According to r²SCAN, orthorhombic Rh2Ni5Ta [#55] has a D(EF) with spin-orbit interaction of 0.70 per eV per atom and a cohesion energy calculated with SO coupling of 5.30 eV/atom.
According to r²SCAN, tetragonal Cd5ZnNi4Pd2 [#139] (pressurized to 6 GPa) has a calculated band gap Eg of 0.00 eV.
According to r²SCAN, Ba2RuO2Se2 [C2/m] has an rms displacement u_rms of Ba along [100] at T = 298 K of 0.094 Å, an rms vibrational amplitude of Ba in the b direction at 298 K of 0.088 Å, a root-mean-square displacement of barium along the c axis at 298 K of 0.097 Å, an rms displacement u_rms of Ru along [100] at T = 298 K of 0.069 Å, an rms vibrational amplitude of Ru in the b direction at 298 K of 0.077 Å and a root-mean-square displacement of ruthenium along the c axis at 298 K of 0.081 Å.
At the PBEsol level, monoclinic BiCu3Te4 [#12] shows a near-Fermi-level density of states (DOS, window half-width ≈ 0.2 eV) of 0.403 states/eV per atom.